Computed values

C14H12ClN5 (space group P-1) by r²SCAN + SOC → spin-splitting energy ΔE (VB) 0.00 meV, valence-band spin-splitting constant 0.00 eV Å, energy separation of the spin-split conduction bands 0.00 meV, CB spin-splitting coefficient α 0.00 eV Å
Ni3AuAl2 intermetallic (space group P4/mmm, tetragonal) by r2SCAN meta-GGA → shear modulus 59.2 GPa, elastic modulus 160 GPa, Poisson coefficient 0.35, crystal density 9.50 g/cc, inverse volume compressibility 180 GPa, elastic anisotropy (universal index) 4.1
copper iridium oxide (CuIrO2) (space group P-6m2, hexagonal) by r2SCAN meta-GGA → magnetization M 0.0 μ_B/atom
NH4Fe3(SO4)2(OH)6 (space group C2, monoclinic) by r²SCAN+U+rVV10 shifted to the HSE06 gap → absorption threshold for vertical transitions at α = 1 μm⁻¹ 3.70 eV, calculated onset–gap separation (E_onset − E_gap) 0.05 eV, absorption threshold for vertical transitions at α = 10 μm⁻¹ 4.33 eV, α at 589 nm (direct transitions only) 0.00 per μm, theoretical maximum power conversion efficiency of a 0.5 μm thick solar cell from direct absorption 0.6 %
Ga4GeSb2Te (space group Cm, monoclinic) by optB88-vdW (remark: doubtful: it includes the strain energy of another functional's geometry) → formation enthalpy -0.1 eV atom⁻¹
rubidium lithium thorium oxide (Rb2Li2ThO4) (space group C2/m, monoclinic) by DSH → calculated direct band gap 7.022 eV
Sn3Pb3C4Ge2 (space group Cm) by HSE06 hybrid DFT → calculated VBM–CBM gap 0.0 eV
W3MoSe4S4 (space group P3m1, trigonal), at 600 K by r²SCAN+rVV10 → median heat-carrier speed in the least thermally conductive direction 1.3 km/s, median lifetime of the phonons responsible for heat conduction along the hardest heat-flow direction 100 ps
YP(100) (Fm-3m) on a MgMoN2(10-12) (P6_3/mmc) substrate by r²SCAN+rVV10 (remark: this method failed a lab check: work of separation) → ideal work of separation 1.63 J/m2
barium zinc tin silicide (BaZnSnSi2) (space group I-4m2, tetragonal) by r²SCAN+SOC → formation enthalpy -0.2 eV atom⁻¹
Y6TeO12 (space group R-3), Te on Y's site by r²SCAN with HSE06 band edges (remark: further charges may be stable) → emission bandwidth at 300 K for electron capture by a center of charge +2 0.70 eV
La2Zr2O5Se2 (space group I4/mmm), at 6 GPa by HSE06 hybrid DFT → calculated direct band gap 2.564 eV
Ti3HfCN3 (space group P4mm, tetragonal) by HISS → DOS within ~0.2 eV of E_F 0.281 states/eV per atom
indium gallium nitride (InGa2N3) (space group Cc, monoclinic), at 300 K by r2SCAN meta-GGA → κ_L ∥ a (within one 100 nm grain) 22 W m⁻¹ K⁻¹, lattice thermal conductivity along the b axis within a single 100 nm grain 19 W m⁻¹ K⁻¹, intragranular κ_lat along the c axis (grain size 100 nm) 23 W m⁻¹ K⁻¹
LaSc2Au3 (space group P4/mmm) by r2SCAN meta-GGA → inverse volume compressibility 97.1 GPa
Hf3NbGa2 (space group Cmmm) by r2SCAN meta-GGA → bulk elastic modulus 128 GPa
tantalum vanadium oxide (TaV3O8) (space group C2, monoclinic) by r²SCAN+U → formation enthalpy -2.7 eV atom⁻¹
barium gadolinium tantalum oxide (Ba2GdTaO6) (space group I4/m, tetragonal) by HSE06 hybrid DFT → calculated direct gap E_g^dir 5.04 eV
mercury sulfide (HgS) (space group Fddd, orthorhombic) by r²SCAN+rVV10 shifted to the HSE06 gap → refractive index at 589 nm for light polarized along a 2.80, refractive index at 589 nm for light polarized along b 2.26, index of refraction along c at a wavelength of 589 nm 2.40 [lab value: HgS (cinnabar, P3121): refractive index = 2.85 (single crystal, at 589 nm, in the basal plane), refractive index = 2.9344 (single crystal, at 1600 nm, along c)]
Ca2SiS4 (space group Pnma), F on S's site, site 8d at 0.17 0.54 0.27 by r²SCAN with HSE06 band edges → emission linewidth at 300 K for hole capture by the -1 charge state 0.62 eV
manganese germanide (Mn3Ge) (space group P6_3/mmc, hexagonal), point defect Be_Ge, 16.7% Be by DFT (PBEsol) → DOS within ~0.4 eV of E_F 1.246 states/eV per atom, degree of spin polarisation around E_F 39.50 %, total spin moment m_s of the cell 22.23 μB, largest atomic spin magnetic moment 1.579 μB
chromium titanium selenide (CrTiSe4) (space group P2/m, monoclinic) by r²SCAN+rVV10 → main component V_zz of the EFG tensor at Cr 2.61 ×10²¹ V/m², asymmetry parameter η of the Cr EFG tensor 0.61, magnitude of C_Q(Cr) 9.47 MHz, max. NQR freq. (Cr) 5.02 MHz, main component V_zz of the EFG tensor at Ti -2.37 ×10²¹ V/m², asymmetry parameter η of the Ti EFG tensor 0.10
K6O2Te (space group P-31m) by DFT (PBEsol) → bulk elastic modulus 15 GPa
Be2Ge2AsP3 (space group C2, monoclinic), point defect Va_Be, in the growth that favours it most by r²SCAN with HSE06 band edges → energy of defect formation with the Fermi level at the gap centre 2.40 eV